Simulation summary

We ran r2SCAN meta-GGA on SrO (P63/mmc) and found that its Wulff-averaged surface energy is 0.64 J/m^2, its area fraction of the dominant facet family in the Wulff shape is 39 %, its Wulff shape flatness is 1.1, its elongation ratio of the Wulff shape is 1, its equilibrium morphology sphericity is 0.86 and its E_form (5 nm NP) is -2.777 eV per atom.